formula & symmetry & theory & remark & total spin moment [μB/formula unit] \\
\hline
SrAs & P-62m, no. 189 & HSEsol & - & 0.00 \\
CoIr2 & I4/mmm, no. 139 & DFT (r2SCAN) & - & 0.00 \\
MgZnGe2As4 & I-4, no. 82 & hybrid DFT (HSE06) & - & 0.00 \\
NbCr2Se5S & Cm & rev-vdW-DF2 & another spin order may be lower & 4.91 \\
CoMn2N3 & P-3m1, no. 164 & DFT (r2SCAN) & the magnetic order is undecided & 0.00 \\
Ti3VCo4 & P4/mmm, no. 123 & DFT (r2SCAN) & - & 4.68 \\
TaV2Fe3 & P4/mmm & DFT (r2SCAN) & - & 2.96 \\
Sr9Lu2Bi2Se9 & C2/m, no. 12 & DFT (r2SCAN) & - & 0.00 \\
Pd4B & C2/c, no. 15 & DFT (r2SCAN) & - & 0.00 \\
Cu2SnO5 & P21/c, no. 14 & r2SCAN+rVV10 & the magnetic order is undecided & 0.34 \\
Sc2Cr4Co3C3 & C2/c, no. 15 & DFT (r2SCAN) & - & 9.42 \\
SrLaMoTcO6 & P21 & r2SCAN+U & - & 0.00 \\